Computed values

* W2O5I2 in C2/m, (001) surface, against: water: HSE06, as a correction to r²SCAN surface IP_HSE06 6.12 eV, depth of the HSE06 conduction band minimum below the vacuum level 5.10 eV
* CdIn4Sb4Se(0 1 0) surface in Imm2: HSE06, as a correction to r²SCAN+rVV10 surface IP_HSE06 4.84 eV, EA (HSE06, most stable surface) 4.26 eV